Q: What does r2SCAN give for YIr2B2C (space group I4/mmm)?
A: The states at Fermi level with spin-orbit coupling is 0.34 per eV per atom and the cohesive energy with spin-orbit coupling is 6.77 eV/atom.

Task: estimate the r2SCAN result for Er3Os (space group Pnma).
Answer: states at Fermi level with spin-orbit coupling 0.61 per eV per atom

Q: What does r2SCAN give for HfNiRhTi (space group F-43m, #216)?
A: The states at Fermi level with spin-orbit coupling is 1.01 per eV per atom and the cohesive energy with spin-orbit coupling is 5.69 eV/atom.

Q: What does r2SCAN+rVV10 give for PbPu3Rb3Se8 (space group R-3m, #166)?
A: The states at Fermi level with spin-orbit coupling is 0.85 per eV per atom.

Q: What does r2SCAN give for AlHfIr2 (space group P4/mmm, #123)?
A: The states at Fermi level with spin-orbit coupling is 0.34 per eV per atom and the cohesive energy with spin-orbit coupling is 6.61 eV/atom.

Task: estimate the r2SCAN result for Ba3O9OsY2 (space group P-3m1, #164).
Answer: states at Fermi level with spin-orbit coupling 0.25 per eV per atom

Q: What does r2SCAN give for Au8Pt (space group I4/mmm, #139)?
A: The states at Fermi level with spin-orbit coupling is 0.29 per eV per atom.

Task: estimate the r2SCAN result for AlAu4LaSc2 (space group R-3m, #166).
Answer: states at Fermi level with spin-orbit coupling 0.44 per eV per atom

Task: estimate the r2SCAN result for Al4AuBa2Ga3 (space group P-4m2, #115).
Answer: states at Fermi level with spin-orbit coupling 0.38 per eV per atom

Q: What does r2SCAN give for Fe5Ir (space group Cmmm)?
A: The states at Fermi level with spin-orbit coupling is 0.58 per eV per atom and the cohesive energy with spin-orbit coupling is 5.01 eV/atom.

Task: estimate the r2SCAN result for Sc6Pt5Ag (space group Immm).
Answer: states at Fermi level with spin-orbit coupling 0.61 per eV per atom

Task: estimate the r2SCAN result for RuTa6W3 (space group P21/m, #11).
Answer: states at Fermi level with spin-orbit coupling 0.52 per eV per atom and cohesive energy with spin-orbit coupling 7.59 eV/atom

Q: What does r2SCAN+U give for AuNiO2 (space group P63/mmc, #194)?
A: The states at Fermi level with spin-orbit coupling is 0.56 per eV per atom.

Q: What does r2SCAN give for IrRuSnZn (space group F-43m, #216)?
A: The states at Fermi level with spin-orbit coupling is 0.26 per eV per atom.

Task: estimate the r2SCAN+rVV10 result for Ag2BaLaSb2 (space group P-3m1, #164).
Answer: states at Fermi level with spin-orbit coupling 0.48 per eV per atom

Task: estimate the r2SCAN result for Dy3Ga8Ir3 (space group Immm, #71).
Answer: states at Fermi level with spin-orbit coupling 0.43 per eV per atom

Q: What does r2SCAN give for potassium auride (KAu) (space group Pm-3m, #221)?
A: The states at Fermi level with spin-orbit coupling is 0.02 per eV per atom.

Q: What does r2SCAN give for Sr2Au7In (space group P-4m2)?
A: The states at Fermi level with spin-orbit coupling is 0.40 per eV per atom.

Task: estimate the r2SCAN result for Mg2RuIrP2 (space group Ibam).
Answer: states at Fermi level with spin-orbit coupling 0.32 per eV per atom and cohesive energy with spin-orbit coupling 4.37 eV/atom

Q: What does r2SCAN give for Ti2FePt (space group P4/mmm)?
A: The states at Fermi level with spin-orbit coupling is 0.55 per eV per atom and the cohesive energy with spin-orbit coupling is 5.36 eV/atom.

Task: estimate the r2SCAN result for Au2In3Sn (space group R3m, #160).
Answer: states at Fermi level with spin-orbit coupling 0.32 per eV per atom

Task: estimate the r2SCAN result for AgPu2Ru (space group P4/mmm, #123).
Answer: states at Fermi level with spin-orbit coupling 1.23 per eV per atom

Q: What does r2SCAN give for Hf2ZrCo3 (space group Cmmm)?
A: The states at Fermi level with spin-orbit coupling is 0.43 per eV per atom and the cohesive energy with spin-orbit coupling is 5.64 eV/atom.

Task: estimate the r2SCAN+U result for MnSnSb2O8 (space group Cmmm).
Answer: states at Fermi level with spin-orbit coupling 0.04 per eV per atom

Q: What does r2SCAN give for TaV2Sb (space group Ama2)?
A: The states at Fermi level with spin-orbit coupling is 0.38 per eV per atom.

Q: What does r2SCAN give for HfWCr (space group Imma)?
A: The states at Fermi level with spin-orbit coupling is 0.41 per eV per atom and the cohesive energy with spin-orbit coupling is 5.72 eV/atom.

Q: What does r2SCAN give for HfGaSi (space group Cmcm)?
A: The states at Fermi level with spin-orbit coupling is 0.36 per eV per atom.

Task: estimate the r2SCAN result for AsSb5Sc6 (space group C2/m, #12).
Answer: states at Fermi level with spin-orbit coupling 0.14 per eV per atom

Q: What does r2SCAN+rVV10 give for K2TlCu2Cl7 (space group I4/mmm)?
A: The states at Fermi level with spin-orbit coupling is 0.21 per eV per atom.

Task: estimate the r2SCAN result for potarite (PdHg) (space group P4/mmm).
Answer: states at Fermi level with spin-orbit coupling 0.25 per eV per atom

Q: What does r2SCAN give for PtRuZr6 (space group I4/mmm, #139)?
A: The states at Fermi level with spin-orbit coupling is 1.01 per eV per atom and the cohesive energy with spin-orbit coupling is 6.01 eV/atom.

Task: estimate the r2SCAN result for C6Sc3Ta2W (space group C2/m, #12).
Answer: states at Fermi level with spin-orbit coupling 0.19 per eV per atom and cohesive energy with spin-orbit coupling 7.41 eV/atom